With r²SCAN, we obtain for chromium(III) selenide (space group P-31c) a Cr-projected ⟨ωph⟩ of 212 cm⁻¹ and a Se-projected ⟨ωph⟩ of 153 cm⁻¹.
With r²SCAN, we obtain for Hf5GaSn3 (space group P6_3/mcm) a Hf-projected ⟨ωph⟩ of 113 cm⁻¹, a Ga-projected ⟨ωph⟩ of 192 cm⁻¹ and a Sn-projected ⟨ωph⟩ of 140 cm⁻¹.
With r²SCAN+rVV10, we obtain for Cs3Ba2USe6 (space group C2/m) a Cs-projected ⟨ωph⟩ of 56 cm⁻¹, a Ba-projected ⟨ωph⟩ of 88 cm⁻¹, a U-projected ⟨ωph⟩ of 111 cm⁻¹ and a Se-projected ⟨ωph⟩ of 117 cm⁻¹.
Calculations on tetragonal iron(II) sulfide with r²SCAN+rVV10 yield a Fe-projected ⟨ωph⟩ of 198 cm⁻¹ and a S-projected ⟨ωph⟩ of 263 cm⁻¹.
With r²SCAN, we obtain for CuAlSeS (space group Cc) a Cu-projected ⟨ωph⟩ of 115 cm⁻¹, an Al-projected ⟨ωph⟩ of 318 cm⁻¹, a Se-projected ⟨ωph⟩ of 164 cm⁻¹ and a S-projected ⟨ωph⟩ of 279 cm⁻¹.
Calculations on In6IrO12 (space group R-3) with r²SCAN yield an In-projected ⟨ωph⟩ of 163 cm⁻¹, an Ir-projected ⟨ωph⟩ of 201 cm⁻¹ and an O-projected ⟨ωph⟩ of 430 cm⁻¹.
Calculations on Y3BiO7 (space group Cmcm) with r²SCAN yield an Y-projected ⟨ωph⟩ of 174 cm⁻¹, a Bi-projected ⟨ωph⟩ of 169 cm⁻¹ and an O-projected ⟨ωph⟩ of 400 cm⁻¹.
Calculations on Rb2KNi2F7 (space group I4/mmm) with r²SCAN+U yield a Rb-projected ⟨ωph⟩ of 97 cm⁻¹, a K-projected ⟨ωph⟩ of 133 cm⁻¹, a Ni-projected ⟨ωph⟩ of 235 cm⁻¹ and a F-projected ⟨ωph⟩ of 259 cm⁻¹.
Calculations on Sr4Al6O12Te (space group I-43m) with r²SCAN yield a Sr-projected ⟨ωph⟩ of 119 cm⁻¹, an Al-projected ⟨ωph⟩ of 503 cm⁻¹, an O-projected ⟨ωph⟩ of 468 cm⁻¹ and a Te-projected ⟨ωph⟩ of 68 cm⁻¹.
Calculations on Ca6Ni5O15 (space group P2_1) with r²SCAN+U yield a Ca-projected ⟨ωph⟩ of 206 cm⁻¹, a Ni-projected ⟨ωph⟩ of 342 cm⁻¹ and an O-projected ⟨ωph⟩ of 429 cm⁻¹.
With r²SCAN+rVV10, we obtain for C7H7NO6Zn (space group C2/c) a N-projected ⟨ωph⟩ of 734 cm⁻¹, a H-projected ⟨ωph⟩ of 1699 cm⁻¹, a Zn-projected ⟨ωph⟩ of 159 cm⁻¹, a C-projected ⟨ωph⟩ of 912 cm⁻¹ and an O-projected ⟨ωph⟩ of 468 cm⁻¹.
With r²SCAN+U, we obtain for Mg2MnNb2O8 (space group C2/c) a Mg-projected ⟨ωph⟩ of 330 cm⁻¹, a Mn-projected ⟨ωph⟩ of 184 cm⁻¹, a Nb-projected ⟨ωph⟩ of 256 cm⁻¹ and an O-projected ⟨ωph⟩ of 444 cm⁻¹.
With r²SCAN, we obtain for B2 AuZn (space group Pm-3m) an Au-projected ⟨ωph⟩ of 65 cm⁻¹ and a Zn-projected ⟨ωph⟩ of 130 cm⁻¹.
With r²SCAN+U, we obtain for NiScF6 (space group R-3) a Ni-projected ⟨ωph⟩ of 293 cm⁻¹, a Sc-projected ⟨ωph⟩ of 291 cm⁻¹ and a F-projected ⟨ωph⟩ of 291 cm⁻¹.
Calculations on ilmenite-type manganese metastannate with r²SCAN+U yield a Mn-projected ⟨ωph⟩ of 184 cm⁻¹, a Sn-projected ⟨ωph⟩ of 210 cm⁻¹ and an O-projected ⟨ωph⟩ of 434 cm⁻¹.
Calculations on BaHf(PO4)2 (space group P-3) with r²SCAN yield a Ba-projected ⟨ωph⟩ of 77 cm⁻¹, a Hf-projected ⟨ωph⟩ of 162 cm⁻¹, a P-projected ⟨ωph⟩ of 654 cm⁻¹ and an O-projected ⟨ωph⟩ of 496 cm⁻¹.
Calculations on NiMn2O8 (space group P-3) with r²SCAN+U+rVV10 yield a Ni-projected ⟨ωph⟩ of 221 cm⁻¹, a Mn-projected ⟨ωph⟩ of 447 cm⁻¹ and an O-projected ⟨ωph⟩ of 453 cm⁻¹.
Calculations on Zn3InGaO6 (space group R3m) with r²SCAN yield a Zn-projected ⟨ωph⟩ of 185 cm⁻¹, an In-projected ⟨ωph⟩ of 175 cm⁻¹, a Ga-projected ⟨ωph⟩ of 248 cm⁻¹ and an O-projected ⟨ωph⟩ of 452 cm⁻¹.
Calculations on ZnZrNb2O8 (space group P2) with r²SCAN yield a Zn-projected ⟨ωph⟩ of 152 cm⁻¹, a Zr-projected ⟨ωph⟩ of 206 cm⁻¹, a Nb-projected ⟨ωph⟩ of 249 cm⁻¹ and an O-projected ⟨ωph⟩ of 436 cm⁻¹.
With r²SCAN, we obtain for Sc3MgRu2 (space group P4/mmm) a Sc-projected ⟨ωph⟩ of 206 cm⁻¹, a Mg-projected ⟨ωph⟩ of 189 cm⁻¹ and a Ru-projected ⟨ωph⟩ of 147 cm⁻¹.
With r²SCAN, we obtain for BiB2O4F (space group P3_2) a Bi-projected ⟨ωph⟩ of 107 cm⁻¹, a B-projected ⟨ωph⟩ of 847 cm⁻¹, an O-projected ⟨ωph⟩ of 552 cm⁻¹ and a F-projected ⟨ωph⟩ of 325 cm⁻¹.
Calculations on holmium hydride oxide (space group F-43m) with r²SCAN yield a Ho-projected ⟨ωph⟩ of 139 cm⁻¹, an O-projected ⟨ωph⟩ of 398 cm⁻¹ and a H-projected ⟨ωph⟩ of 1129 cm⁻¹.
With r²SCAN+rVV10, we obtain for Cd3BeTe4 (space group P-43m) a Cd-projected ⟨ωph⟩ of 97 cm⁻¹, a Be-projected ⟨ωph⟩ of 381 cm⁻¹ and a Te-projected ⟨ωph⟩ of 110 cm⁻¹.
Calculations on CaGe2NbO7 (space group C2) with r²SCAN yield a Ca-projected ⟨ωph⟩ of 207 cm⁻¹, a Ge-projected ⟨ωph⟩ of 298 cm⁻¹, a Nb-projected ⟨ωph⟩ of 233 cm⁻¹ and an O-projected ⟨ωph⟩ of 452 cm⁻¹.